Simulation summary

[r2SCAN] La3CuO2S3 (Pnma, No. 62): single-crystal elastic constant C44 = 46.8 GPa, single-crystal elastic constant C55 = 34.8 GPa, single-crystal elastic constant C66 = 39.7 GPa
[r2SCAN] SrAl3 (P63/mmc, No. 194): single-crystal elastic constant C11 = 102 GPa, single-crystal elastic constant C12 = 32.4 GPa, single-crystal elastic constant C13 = 34.2 GPa, single-crystal elastic constant C33 = 104 GPa, single-crystal elastic constant C44 = 38.7 GPa
[MACE-MPA-0 (machine-learned potential)] Ga3AlPAs3 (R3m), at 4 GPa: lowest Γ-point phonon frequency excluding acoustic modes (imaginary reported as negative) = 50.53 cm⁻¹
[HSE06] CrB2 (P63/mmc, No. 194): DOS within ~0.4 eV of EF = 0.218 states/eV per atom
[r2SCAN] Ga3AlB3N7 (R3m, No. 160), under 8 GPa pressure: ΔV/V = -3.102 %
[r²SCAN shifted to the HSE06 gap] Rb2PbBe2F8 (R-3m, No. 166): refractive index in the long-wavelength limit = 1.53, electronic contribution to the dielectric constant = 2.35, refractive index at 589 nm = 1.55, Δn (long-wavelength limit) = 0.009, Δn(589 nm) = 0.008, Abbe number Vd = 64
[LDA] R-Nb2O5 (C2/m, No. 12), ε_biax = +0.75% in the (100) plane: electron band mass = 0.68 m_0 [experiment: unstrained Nb2O5 (phase not stated): electron mass 3 m_e (density-of-states)]
[r²SCAN+U] GaCr2O6 (P42/mnm, No. 136): average interband ε₂ between 800 and 2500 nm = 14